| Compound | Space group | Functional | Remark | Magnetic moment [μB per formula unit] |
|---|---|---|---|---|
| InCoO3 | Pm-3m | revPBE | another spin order may be lower | 1.20 |
| Ba4Te2I3 | P-3m1, No. 164 | r2SCAN | - | 0.00 |
| potassium sodium sulfide (KNaS) | Pnma, No. 62 | r2SCAN | - | 0.00 |
| technetium rhodium silicide (TcRhSi2) | P21, No. 4 | r2SCAN | - | 0.00 |